First-principles data

| compound | symmetry | functional | result |
|---|---|---|---|
| BaAlGe | P6_3/mmc | DFT (r2SCAN) | cell volume (Z = 2) 170.3 Å³; volume per atom 28.39 Å³ |
| Ta3Al | P6_3/mmc | EAM (force field) | cell volume 145.3 Å³; number of atoms in the cell 8 |
| Nb2Ni3Sb3 | Imm2 | DFT (r2SCAN) | cell volume 307.4 Å³; number of atoms in the cell 16 |
| MnCo2Tl3 | P4/mmm | DFT (PBEsol) | cell volume (6 atoms) 99.11 Å³ |
| Hg2SiTe4 | I-42m | r²SCAN+rVV10 | cell volume 461.2 Å³; number of formula units Z 2 |
| CuO | P4_2/mmc | DFT-LDA | cell volume 41.36 Å³; number of formula units Z 2 |
| GaN | Cmc2_1 | DFT (r2SCAN) | cell volume (Z = 4) 91.48 Å³; volume per atom 11.43 Å³ |
| ScGa3InN5 | Imm2 | DFT (PBEsol) | cell volume (20 atoms) 209.5 Å³ |
| LuCuS2 | P3m1 | DFT (PBEsol) | cell volume (4 atoms) 74.88 Å³; volume per atom 18.72 Å³ |
| KNaBe2Sb2 | P-6m2 | DFT (r2SCAN) | cell volume 154.1 Å³; number of formula units Z 1 |
| CdPu2O8 | C2/m | DFT (r2SCAN) | cell volume 328.0 Å³; number of formula units Z 2; volume per atom 14.91 Å³ |
| MgWO4 | I4_1/amd | PET-MAD-S 1.6 (machine-learned potential) | cell volume (24 atoms) 302.7 Å³; volume per atom 12.61 Å³ |
| LiAgTa2O6 | R3 | B3LYP | cell volume (hexagonal axes) 359.7 Å³; number of formula units Z 3; volume per atom 11.99 Å³ |
| NaLaTe2 | P-3m1 | AM05 | cell volume (Z = 1) 139.4 Å³; volume per atom 34.85 Å³ |
| BeSiBi2 | I-42d | r²SCAN+SOC | cell volume (Z = 4) 437.0 Å³; volume per atom 27.31 Å³ |
| Fe5Pt2PdNi2 | P4/mmm | DFT (PBEsol) | cell volume 123.9 Å³; number of formula units Z 1; volume per atom 12.39 Å³ |
| TiTaMn | I4mm | PET-OMat-S (machine-learned potential) | cell volume 90.20 Å³; number of atoms in the cell 6; volume per atom 15.03 Å³ |
| wurtzite SiGe | P6_3mc | Tersoff (force field) | cell volume 85.09 Å³; number of formula units Z 2 |
| Al8P3As4Sb | Pm | rMS-RPBEl | cell volume (16 atoms) 371.7 Å³ |
| CsRbK2CuAs2 | R3m | DFT (r2SCAN) | cell volume (hexagonal axes, Z = 3) 823.2 Å³ |
| KF | Fm-3m | rSCAN | cell volume (8 atoms) 148.0 Å³ |
| Rb2MoBr6 | Fm-3m | hybrid DFT (HSE06) | cell volume 1219 Å³; number of atoms in the cell 36 |
| PdRhSe3 | R-3 | DFT (r2SCAN) | cell volume (hexagonal axes) 593.4 Å³; number of formula units Z 6 |
| InBPSb | P3m1 | PBE0-1/3 | cell volume 85.44 Å³; number of formula units Z 1 |